1. FeCo4Zn3 (space group P4/mmm): DFT (PBEsol) (remark: another spin order may be lower) total magnetic moment per formula unit 6.04 μB
2. CoAgCu2 (space group C2/m): DFT (PBE) (remark: another spin order may be lower) total magnetic moment per formula unit 1.59 μB
3. zircon-type VGdO₄: HSE06 hybrid DFT (remark: the magnetic order is undecided) total magnetic moment per formula unit 0.00 μB
4. MoWNb₂O₈ (space group Cmmm, no. 65): r2SCAN+D3(BJ) (remark: another spin order may be lower) total magnetic moment per formula unit 1.42 μB
5. La₃SrSbSe₄ (space group P4/mmm, no. 123): r2SCAN meta-GGA total magnetic moment per formula unit 0.00 μB
6. Co₄Ir₂MoTa (space group Amm2, no. 38): DFT (PBEsol) total magnetic moment per formula unit 0.42 μB
7. Al₂Co₅La (space group I4/mmm, no. 139): HSE06 hybrid DFT (remark: another spin order may be lower) total magnetic moment per formula unit 7.65 μB
8. InCu₂BaS₄ (space group I-42m, no. 121): r2SCAN meta-GGA total magnetic moment per formula unit 0.54 μB
9. CuRb₂Cl₅ (space group I4mm, no. 107): r2SCAN+rVV10 total magnetic moment per formula unit 0.00 μB
10. Al₃Mo₄Ge₅ (space group P1, no. 1): r2SCAN meta-GGA total magnetic moment per formula unit 0.00 μB
11. Co₂Li₂GeS₅ (space group C2, no. 5): DFT (PBEsol) total magnetic moment per formula unit 0.00 μB
12. ZnOsNi₆ (space group Fm-3m, no. 225): r2SCAN meta-GGA total magnetic moment per formula unit 3.3 μB
13. Li₂Si₆O₁₃ (space group P2₁/c, no. 14): r2SCAN meta-GGA total magnetic moment per formula unit 0.00 μB
14. BeTi₄B (space group P4/nbm, no. 125): r2SCAN meta-GGA total magnetic moment per formula unit 0.00 μB
15. BiYCu₂O₆ (space group R3, no. 146): DFT (PBEsol) total magnetic moment per formula unit 0.01 μB
16. Al₂FeMn₅ (space group P-4m2, no. 115): r2SCAN+rVV10 total magnetic moment per formula unit 3.01 μB
17. NiBe4Al (space group F-43m): r2SCAN meta-GGA total magnetic moment per formula unit 0.00 μB
18. Bi₂GeTe₄ (space group R-3m, no. 166): r2SCAN+D4 total magnetic moment per formula unit 0.00 μB
19. MoCs₂Cl₄IBr (space group I4mm, no. 107): BEEF-vdW (remark: another spin order may be lower) total magnetic moment per formula unit 2.00 μB
20. SnV₆₄Si₃₁C₃₂ (space group P-6m2, no. 187): r2SCAN meta-GGA total magnetic moment per formula unit 0.00 μB
21. FeNaO₃ (space group R-3c, no. 167): r2SCAN meta-GGA total magnetic moment per formula unit 4.06 μB
22. CeIn6Ga (space group Fm-3m): r2SCAN meta-GGA total magnetic moment per formula unit 1.19 μB
23. Al₃CrHf₂ (space group R-3m, no. 166): r2SCAN meta-GGA total magnetic moment per formula unit 0.00 μB
24. tetragonal SnP: r2SCAN+rVV10 total magnetic moment per formula unit 0.00 μB